Calculated properties

| Crystal | Symmetry | System | Theory | Remark | Result | experiment |
|---|---|---|---|---|---|---|
| Sc2Ru3Al | P63/mmc | - | r2SCAN meta-GGA | - | Ru quadrupolar coupling constant C_Q (absolute value) 73.3 MHz; highest NQR transition frequency for Ru 20.1 MHz; aluminum electric field gradient (V_zz) -2.47 ×10²¹ V/m²; asymmetry parameter η of the Al EFG tensor 0.00; Al quadrupolar coupling constant C_Q (absolute value) 8.76 MHz; highest NQR transition frequency for Al 2.63 MHz | - |
| YAg2GaS4 | P1 | Ga on Y's site, site 1a at 0.86 0.08 0.44, in the growth that favours it most | r2SCAN with HSE06 band edges | - | defect formation enthalpy with the Fermi energy at midgap 0.53 eV | - |
| α-cobalt iodide | P-3m1 | - | r2SCAN+U+rVV10 | - | B/G 1.84; speed of longitudinal sound waves 2.62 km s⁻¹; sound velocity v_T (shear mode) 1.47 km s⁻¹; v_m 1.64 km s⁻¹; Debye temperature θ_D 155 K; minimum phonon thermal conductivity 0.31 W m-1 K-1 | - |
| Na3Cd2CoO6 | C2/m | - | r2SCAN+U | - | Co–O nearest-neighbor distance 1.91 Å; Cd–O nearest-neighbor distance 2.24 Å; Na–O nearest-neighbor distance 2.30 Å | - |
| Na2TlPaTe4 | P2/m | - | r2SCAN+rVV10 | - | V/N 33.1 Å³/atom | - |
| In4NP3 | Amm2 | - | HISS | - | theoretical energy separation between the highest filled and lowest empty states 0.040 eV | - |
| RuIrNi4Si6 | Pmm2 | - | DFT (PBEsol) | - | bulk modulus K 211 GPa | - |
| amorphous Y37Hf33Zr30 oxide | - | - | r2SCAN+rVV10 | a learned potential made the glass | specific heat capacity in the harmonic approximation at 100 K 0.152 J/g·K; specific heat capacity in the harmonic approximation at 150 K 0.232 J/g·K; specific heat capacity in the harmonic approximation at 200 K 0.293 J/g·K; specific heat capacity in the harmonic approximation at 250 K 0.337 J/g·K; specific heat capacity in the harmonic approximation at room temperature 0.368 J/g·K; specific heat capacity in the harmonic approximation at 400 K 0.407 J/g·K | - |
| Ba3Rh2ZrO9 | P6_3/mmc | - | r2SCAN meta-GGA | metallic, and in good metals electrons carry most of the heat | B/G 2.23; speed of longitudinal sound waves 5.79 km s⁻¹; sound velocity v_T (shear mode) 3.06 km s⁻¹; v_m 3.43 km s⁻¹; Debye temperature θ_D 424 K; minimum phonon thermal conductivity 1.1 W m-1 K-1 | - |
| NaGe3SbTe5 | Cm | - | r2SCAN+rVV10 | - | net magnetization 0.00 μB per atom | - |
| ScVSb (100) | Pnma | slab thickness = 10.7 Å | DFT (PBEsol) | - | work function Φ 2.84 eV | - |
| CoFeAlS4 | P4_122 | - | r2SCAN meta-GGA | - | mean energy of the filled sulfur 3p states measured from the valence band edge -3.91 eV | - |
| Sr2FeAuO6 | R-3 | - | r2SCAN meta-GGA | not the ground state; doubtful; without LO-TO splitting | ω_max(Γ) 574 cm-1 | - |
| Cs2PdI2Cl2 | Pmm2 | - | r2SCAN with spin–orbit coupling | - | r2SCAN gap with SOC 1.30 eV | - |
| MgCd3O4 | Pmmm | Mg-site Al | r2SCAN with HSE06 band edges | further charges may be stable | E_CBM - E(+1/0) 0.00 eV | - |
| Si(111) covered by HfSi, with segregated Li | - | - | r2SCAN with HSE06 band edges | this method failed its lab check | φ_Bn 0.07 eV; φ_Bp 1.05 eV | - |
| Ag2HP3O9 | P-1 | - | r2SCAN meta-GGA | - | convex hull distance ΔE_hull 7 meV atom⁻¹; cohesive energy 4.68 eV per atom; density ρ 4.12 g/cm^3 | - |
| CaMgF4 | C2/c | at T = 600 K | r2SCAN meta-GGA | - | lattice thermal conductivity along the a axis within a single 100 nm grain 2.6 W m-1 K-1; b-axis lattice thermal conductivity of a single 100 nm grain 2.0 W m-1 K-1; lattice thermal conductivity along the c axis within a single 100 nm grain 2.6 W m-1 K-1 | - |
| HfTiO4 (hafnium titanate) | P2/c | - | HSE06 hybrid DFT | - | theoretical VBM–CBM gap 4.83 eV | HfTiO4 (orthorhombic, Pbcn): optical gap 3.42 eV (film, annealed, indirect allowed transition, XPS Hf:Ti 0.38:0.62, optical absorption) |
| La3BiO | Pm-3m | - | the Boltzmann equation for a metal (r2SCAN, scaled by Ziman's formula, with PBEsol's spin-orbit correction) | - | phonon contribution to the resistivity at 77 K from Ziman's formula with the r2SCAN functional and any spin-orbit coupling (SOC) correction 13.91 μΩ·cm | - |
| K5ScO4 | Pmmn | - | r2SCAN meta-GGA | - | phonon contribution to the Helmholtz free energy (T = 50 K) 41 meV atom⁻¹; phonon contribution to the Helmholtz free energy (T = 100 K) 38 meV atom⁻¹; phonon contribution to the Helmholtz free energy (T = 200 K) 22 meV atom⁻¹; phonon contribution to the Helmholtz free energy (T = 298 K) -4 meV atom⁻¹; phonon contribution to the Helmholtz free energy (T = 600 K) -125 meV atom⁻¹; phonon contribution to the Helmholtz free energy (T = 1000 K) -343 meV atom⁻¹ | - |
| Sc4Zr3O12 (scandium zirconate) | P1 | - | r2SCAN meta-GGA | - | V/N 11.7 Å³/atom | - |
| MoNiGa | Imma | - | DFT (PBEsol) | - | V/N 12.8 Å³/atom | - |
| Sb2O2(SO4) | P2_12_12 | - | r2SCAN meta-GGA | - | powder d_eff 0.82 pm/V; d_max for E(2ω) ∥ E(ω) 1.12 pm/V; Miller's ratio 0.046 pm/V | - |